DFT results

PET-OMat-S (machine-learned potential) gives Lu$_3$NiGa$_2$Ge$_3$ (P$\bar{6}$2m) a volume of the conventional unit cell (9 atoms) of 168.3 Å³ and a volume per atom of 18.70 Å³.

GGA-PBEsol predicts that TiHf$_2$NbSi$_4$ (Pmmm) has a conventional cell volume (Z = 1) of 127.3 Å³.

r²SCAN gives BaMg$_5$Au$_2$ (Immm) a unit cell volume (16 atoms) of 394.2 Å³.

PET-OMat-S (machine-learned potential) predicts that Cs$_2$K$_2$Mg$_4$SbAs$_3$ (I4mm) has a unit cell volume of 761.8 Å³ and a number of formula units Z of 2.

GGA-PBEsol gives Ti$_4$CrMoNi$_2$ (P4/mmm) a cell volume (Z = 1) of 109.9 Å³.

LDA gives GaBPSb (I2$_1$2$_1$2$_1$) a volume of the conventional unit cell of 293.0 Å³ and a number of atoms in the cell of 16.

r²SCAN+rVV10 gives CuSiSe (P$\bar{3}$m1) a conventional cell volume of 118.4 Å³, a number of formula units Z of 2 and a volume per atom of 19.73 Å³.

r²SCAN+SOC predicts that HfSi (F$\bar{4}$3m) has a volume of the conventional unit cell (8 atoms) of 220.8 Å³.